Within DFT (LDA), C$_{12}$H$_{9}$NOS$_{2}$ (No. 14) is found to have a computed smallest direct gap of 2.789 eV.